{"formula": "ZnGeN2", "sg": "P2_1/c", "xc": "PET-OMat-S (machine-learned potential)", "cell volume V (16 atoms) [Å³]": 198.2, "volume per atom [Å³]": 12.39}
{"formula": "GaSe", "sg": "C2/m", "xc": "HSE06+D3", "unit cell volume [Å³]": 385.4, "number of atoms in the cell": 16}
{"formula": "scandium bromide ScBr3", "sg": "R-3", "xc": "r2SCAN+D3(BJ)", "cell volume V (hexagonal axes, Z = 6) [Å³]": 724.5}
{"formula": "NaLi3AgCl3Br2", "sg": "Imm2", "xc": "PET-MAD-S 1.6 (machine-learned potential)", "cell volume (20 atoms) [Å³]": 413.5}
{"formula": "calcium magnesium germanide CaMgGe", "sg": "P4/nmm", "xc": "DFT-PBEsol", "volume of the unit cell (6 atoms) [Å³]": 139.1}
{"formula": "3R-TaS2", "xc": "DFT (LDA)", "unit cell volume (hexagonal axes) [Å³]": 161.9, "number of formula units Z": 3, "volume per atom [Å³]": 17.99}
{"formula": "intermetallic NiPdZn10", "sg": "Imm2", "xc": "DFT-r2SCAN", "volume of the unit cell [Å³]": 323.7, "number of formula units Z": 2, "volume per atom [Å³]": 13.49}
{"formula": "protactinium nitride PaN", "sg": "Fm-3m", "xc": "DFT-r2SCAN", "unit cell volume [Å³]": 121.0, "number of atoms in the cell": 8}
{"formula": "GaH2F", "sg": "P4/mmm", "xc": "PET-MAD-S 1.6 (machine-learned potential)", "cell volume [Å³]": 45.18, "number of atoms in the cell": 4}
{"formula": "CsLiTeBrCl5", "sg": "P1", "xc": "DFT-r2SCAN", "cell volume (9 atoms) [Å³]": 308.0}
{"formula": "Pd4H3", "sg": "Cmmm", "xc": "DFT-PBEsol", "unit cell volume (14 atoms) [Å³]": 130.6}
{"formula": "Si7C5", "sg": "P31m", "xc": "PET-OMAD-S (machine-learned potential)", "unit-cell volume (12 atoms) [Å³]": 139.7}
{"formula": "CrB-type ScSi", "xc": "vdW-DF", "cell volume (8 atoms) [Å³]": 150.2}
{"formula": "calcium thorium fluoride CaThF6", "sg": "Pmma", "xc": "DFT-PBEsol", "unit-cell volume (16 atoms) [Å³]": 198.4}
{"formula": "sodium silver bismuth bromide Na2AgBiBr6", "sg": "R3", "xc": "r2SCAN+rVV10", "unit cell volume (hexagonal axes, 30 atoms) [Å³]": 894.9, "volume per atom [Å³]": 29.83}
{"formula": "Hf2CN4", "sg": "P-3m1", "xc": "r2SCAN+D3(BJ)-ATM", "cell volume V (Z = 1) [Å³]": 85.55, "volume per atom [Å³]": 12.22}
{"formula": "yttrium bismuth telluride YBiTe", "sg": "P4/nmm", "xc": "r2SCANh", "unit cell volume (6 atoms) [Å³]": 177.9}
{"formula": "Sr5CaAg4Zn2", "sg": "C2/m", "xc": "DFT-PBEsol", "unit cell volume [Å³]": 660.1, "number of formula units Z": 2}
{"formula": "Hf2GaAl3", "sg": "R-3m", "xc": "BEEF-vdW", "conventional cell volume (hexagonal axes) [Å³]": 308.8, "number of formula units Z": 3}
{"formula": "ordered SrMgSi0.5Ge0.5", "sg": "Pmc2_1", "xc": "DFT-PBEsol", "unit cell volume [Å³]": 299.0, "number of atoms in the cell": 12}
{"formula": "niobium tantalum oxide NbTa3O8", "sg": "C2/m", "xc": "MACE-MPA-0 (machine-learned potential)", "unit cell volume [Å³]": 289.4, "number of formula units Z": 2, "volume per atom [Å³]": 12.06}
{"formula": "intermetallic TiNb2Mn3", "sg": "P4/mmm", "xc": "DFT-r2SCAN", "unit cell volume [Å³]": 83.18, "number of atoms in the cell": 6}
{"formula": "WNi3In2", "sg": "P4/mmm", "xc": "DFT-PBEsol", "volume of the conventional unit cell [Å³]": 85.01, "number of atoms in the cell": 6, "volume per atom [Å³]": 14.17}
{"formula": "InCuPtSn", "sg": "F-43m", "xc": "DFT-PBE", "conventional cell volume (16 atoms) [Å³]": 306.2}
{"formula": "gadolinium platinum germanide GdPt2Ge", "sg": "Pnma", "xc": "PBE+U", "volume of the unit cell [Å³]": 302.7, "number of formula units Z": 4, "volume per atom [Å³]": 18.92}
{"formula": "copper tin telluride CuSnTe2", "sg": "R-3m", "xc": "rSCAN", "unit cell volume (hexagonal axes) [Å³]": 303.8, "number of atoms in the cell": 12}
{"formula": "barium lead oxide BaPb3O4", "sg": "P-62c", "xc": "MACE-MPA-0 (machine-learned potential)", "unit cell volume [Å³]": 360.2, "number of atoms in the cell": 16, "volume per atom [Å³]": 22.51}
{"formula": "AgCuLiCsBr4", "sg": "C2", "xc": "DFT-PBEsol", "unit cell volume [Å³]": 497.2, "number of formula units Z": 2}
{"formula": "Al2SbAs", "sg": "P-4m2", "xc": "PET-MAD-S 1.6 (machine-learned potential)", "unit cell volume [Å³]": 104.6, "number of atoms in the cell": 4, "volume per atom [Å³]": 26.14}
{"formula": "intermetallic CaScAg6", "sg": "C2/m", "xc": "DFT-r2SCAN", "cell volume V (Z = 2) [Å³]": 306.2}
{"formula": "Mg3ZnO4", "sg": "P4/mmm", "xc": "SevenNet-l3i5+D3(BJ) (machine-learned potential)", "unit-cell volume [Å³]": 75.88, "number of atoms in the cell": 8}
{"formula": "tantalum titanium carbide Ta4TiC5", "sg": "Immm", "xc": "MACE-MPA-0 (machine-learned potential)", "unit cell volume (Z = 2) [Å³]": 219.3, "volume per atom [Å³]": 10.97}